DFT results

## amorphous Zr₆₆Pd₂₁N₁₃
r2SCAN meta-GGA results
remark: a learned potential made the glass
DC electrical resistivity at 300 K in the Kubo–Greenwood formalism: 191 μΩ cm

## monoclinic Fe₃VSi₂ in C2/m
r2SCAN meta-GGA results
ΔEf: -0.33 eV per atom

## Ba2MgBi2 in Cmc21, interstitial Mg
r2SCAN+rVV10 with HSE06 band edges results
remark: further charges may be stable
number of unpaired electrons per defect of charge +2: 0.00
number of unpaired electrons per defect of charge +1: 1

## orthorhombic KHSiO₃ in Cmce
r2SCAN meta-GGA results
ΔEf: -2.34 eV per atom

## monoclinic NaCuF₃ (sodium copper trifluoride) in P2₁/c, (111) surface, terminated by 2 F, with F beneath
r2SCAN meta-GGA results
directionally averaged tensile surface stress: 0.8 N/m

## monoclinic AgLa₄Te₂Se in P2/m
r2SCAN+rVV10 results
unscreened plasma frequency: 2.35 eV
RMS Fermi velocity: 2.99 ×10⁵ m/s
electrical resistivity times electron MFP: 29.4 ×10⁻¹⁶ Ω m²
plasma frequency along the direction where it is lowest: 2.00 eV
maximum plasma frequency: 2.85 eV
best-axis ρλ: 21.0 ×10⁻¹⁶ Ω m²

## orthorhombic AuIr₃ in Cmmm
CHGNet 0.3.0 (machine-learned potential) results
V/N: 15.4 Å³/atom

## orthorhombic Mo₃WV in Cmcm
r2SCAN meta-GGA results
width of the hyperbolic region: 0.00 eV
absorptive part ε2 of the interband dielectric function averaged from 800 to 2500 nm: 36

## tetragonal Pt₃VLa₂Ge₄ in P4̄m2
r2SCAN meta-GGA results
logarithmic volume derivative of the magnetic moment: 0.93
hydrostatic bulk modulus: 127 GPa

## InSiO3 in P-31m, interstitial H
r2SCAN with HSE06 band edges results
(1+/1-) defect level above the top of the valence band: 3.14 eV
(1+/1-) defect level below the bottom of the conduction band: 1.21 eV

## tetragonal AlZn₂LiS₄ in I4̄2m
DFT (PBEsol) results
wavenumber of the lowest-lying optical phonon at the Brillouin zone centre (negative if imaginary): 97.38 1/cm
average electronic part of the relative permittivity: 5.243
orientationally averaged refractive index in the long-wavelength limit: 2.290
optical birefringence (extraordinary minus ordinary): 0.004

## AuGa2 in Fm-3m
vdW-DF2 results
isotropic shear modulus: 8.24 GPa
effective isotropic Young modulus Y: 22.6 GPa
orientation-averaged Poisson's ratio: 0.374
elastic stiffness constant C11: 38.9 GPa
elastic stiffness constant C12: 25.5 GPa
elastic stiffness constant C13: 25.5 GPa

## tetragonal FeCoZnCuS₄ in P4̄2₁m
r2SCAN+rVV10 results
max. atomic moment: 3.46 μB
volume magnetization μ0M: 0.00 T
energy gain of the FM state over the most stable alternative spin configuration: -229 meV per magnetic atom

## hexagonal V₂Cs₃Cl₉ in P6₃/mmc
r2SCAN+U+rVV10 results
gravimetric heat capacity at constant volume (298 K): 0.401 J/g·K

## rhombohedral ScYS₂ in R3m
r2SCAN meta-GGA results
elastic stiffness constant C11: 171 GPa
elastic stiffness constant C12: 50.3 GPa
elastic stiffness constant C13: 68.4 GPa
elastic stiffness constant C33: 182 GPa
elastic stiffness constant C44: 73.5 GPa
elastic stiffness constant C14: -8.1 GPa

## tetragonal PdNi₂Sc₅ in I4/mcm
r2SCAN meta-GGA results
ΔEf: -0.47 eV per atom